Calculated properties

According to r2SCAN meta-GGA, KZr<sub>2</sub>As<sub>3</sub>O<sub>12</sub> in R-3c, rhombohedral has a vibrational contribution to the free energy at 50 K of 71 meV atom⁻¹, a vibrational contribution to the free energy at 100 K of 69 meV atom⁻¹, a vibrational contribution to the free energy at 200 K of 57 meV atom⁻¹, a vibrational contribution to the free energy at 298 K of 38 meV atom⁻¹, a vibrational contribution to the free energy at 600 K of -56 meV atom⁻¹ and a vibrational contribution to the free energy at 1000 K of -234 meV atom⁻¹.

At the r2SCAN meta-GGA level, Rh<sub>2</sub>CaSr<sub>7</sub>O<sub>12</sub> in R32, rhombohedral shows a vibrational contribution to the free energy at 50 K of 52 meV atom⁻¹, a vibrational contribution to the free energy at 100 K of 50 meV atom⁻¹, a vibrational contribution to the free energy at 200 K of 39 meV atom⁻¹, a vibrational contribution to the free energy at 298 K of 19 meV atom⁻¹, a vibrational contribution to the free energy at 600 K of -82 meV atom⁻¹ and a vibrational contribution to the free energy at 1000 K of -272 meV atom⁻¹.

At the r2SCAN+rVV10 level, Cu2ZnSnTe3Se in Cm shows a vibrational contribution to the free energy at 50 K of 23 meV atom⁻¹, a vibrational contribution to the free energy at 100 K of 16 meV atom⁻¹, a vibrational contribution to the free energy at 200 K of -9 meV atom⁻¹, a vibrational contribution to the free energy at 298 K of -46 meV atom⁻¹, a vibrational contribution to the free energy at 600 K of -204 meV atom⁻¹ and a vibrational contribution to the free energy at 1000 K of -473 meV atom⁻¹.

According to r2SCAN meta-GGA, D88 pentatitanium trisilicide has a vibrational contribution to the free energy at 50 K of 50 meV atom⁻¹, a vibrational contribution to the free energy at 100 K of 49 meV atom⁻¹, a vibrational contribution to the free energy at 200 K of 39 meV atom⁻¹, a vibrational contribution to the free energy at 298 K of 21 meV atom⁻¹, a vibrational contribution to the free energy at 600 K of -76 meV atom⁻¹ and a vibrational contribution to the free energy at 1000 K of -261 meV atom⁻¹.

According to r2SCAN+rVV10, BaMg5Bi4 in P-3m1 has a vibrational contribution to the free energy at 50 K of 23 meV atom⁻¹, a vibrational contribution to the free energy at 100 K of 16 meV atom⁻¹, a vibrational contribution to the free energy at 200 K of -11 meV atom⁻¹, a vibrational contribution to the free energy at 298 K of -49 meV atom⁻¹, a vibrational contribution to the free energy at 600 K of -210 meV atom⁻¹ and a vibrational contribution to the free energy at 1000 K of -483 meV atom⁻¹.

At the r2SCAN meta-GGA level, potassium silver trifluoride in Pnma, orthorhombic shows a vibrational contribution to the free energy at 50 K of 34 meV atom⁻¹, a vibrational contribution to the free energy at 100 K of 30 meV atom⁻¹, a vibrational contribution to the free energy at 200 K of 11 meV atom⁻¹, a vibrational contribution to the free energy at 298 K of -19 meV atom⁻¹, a vibrational contribution to the free energy at 600 K of -151 meV atom⁻¹ and a vibrational contribution to the free energy at 1000 K of -386 meV atom⁻¹.

According to r2SCAN meta-GGA, GaYSr<sub>2</sub>S<sub>5</sub> in Cmc2<sub>1</sub>, orthorhombic has a vibrational contribution to the free energy at 50 K of 34 meV atom⁻¹, a vibrational contribution to the free energy at 100 K of 31 meV atom⁻¹, a vibrational contribution to the free energy at 200 K of 13 meV atom⁻¹, a vibrational contribution to the free energy at 298 K of -15 meV atom⁻¹, a vibrational contribution to the free energy at 600 K of -144 meV atom⁻¹ and a vibrational contribution to the free energy at 1000 K of -373 meV atom⁻¹.

According to r2SCAN meta-GGA, BeZnSe<sub>2</sub> in P3m1, trigonal has a vibrational contribution to the free energy at 50 K of 42 meV atom⁻¹, a vibrational contribution to the free energy at 100 K of 39 meV atom⁻¹, a vibrational contribution to the free energy at 200 K of 23 meV atom⁻¹, a vibrational contribution to the free energy at 298 K of -2 meV atom⁻¹, a vibrational contribution to the free energy at 600 K of -121 meV atom⁻¹ and a vibrational contribution to the free energy at 1000 K of -337 meV atom⁻¹.